First-principles data

formula  space group  case  functional  remark  substitution energy E_sub [eV]
Ta3Cr8Ga  P3m1, no. 156  Mo-on-Cr substitution (site 2 of 4), 1 in 24  GGA-PBEsol  -  0.37
KCu2NbSe4  Pm, no. 6  Ni-on-Cu substitution (site 2 of 2), 1 in 8  mBEEF  doubtful: it includes the strain energy of another functional's geometry  0.23
Mg2Cu3Ga  P63/mmc  Hg substituting for Ga, 1 in 6  SG4  doubtful: it includes the strain energy of another functional's geometry  0.81
NbSe2Br2  C2/m, no. 12  Te-on-Se substitution (site 1 of 2), 1 in 20  optB86b-vdW  doubtful: it includes the strain energy of another functional's geometry  0.48